{"formula": "GaInN4Sc2", "sg": "No. 65", "xc": "PBEsol", "lowest optical phonon at the zone centre (negative if imaginary) [cm⁻¹]": 87.29, "mean linear thermal expansion coefficient at 300 K [10⁻⁶/K]": 11.33, "mean Grüneisen parameter at 300 K": 2.229, "heat capacity at constant pressure at 300 K [J/(mol K)]": 164.00, "entropy at 298.15 K [J/(mol K)]": 161.12}